Calculated properties

[the study of a defect (r2SCAN, against HSE06's band edges, with one trapped carrier's self-interaction removed)] TiAlLaBaO6 (P4/nmm), Na interstitial defect: defect formation enthalpy at mid-gap EF under the growth conditions most favourable to the defect = 3.30 eV, sodium interstitial defect formation energy relative to the pure element, with the Fermi level at midgap = 3.11 eV
[the study of a defect (r2SCAN, against HSE06's band edges)] Cu2BaTe2 (Pnma), H interstitial defect: defect formation enthalpy at mid-gap EF under the growth conditions most favourable to the defect = 1.48 eV
[the study of a defect (r2SCAN, against HSE06's band edges, with one trapped carrier's self-interaction removed)] WIn2O6 (P2_12_12_1), Zn interstitial defect: defect formation enthalpy at mid-gap EF under the growth conditions most favourable to the defect = -0.41 eV, midgap interstitial formation energy E_form relative to the elemental phase = -1.71 eV
[the study of a defect (r2SCAN, against HSE06's band edges)] SnNbO4 (Cm), interstitial Na: defect formation enthalpy at mid-gap EF under the growth conditions most favourable to the defect = 0.59 eV, midgap interstitial formation energy E_form relative to the elemental phase = -1.47 eV